DFT results

We ran vdW-DF3-opt2 on monoclinic copper pyroarsenate (Cu2As2O7) in C2/m and found that its average voltage vs. Li down to 1.5 V is 2.71 V, its specific capacity for lithium down to 1.5 V is 551 mAh/g and its fraction of the capacity that full reduction of Cu could account for is 50 %.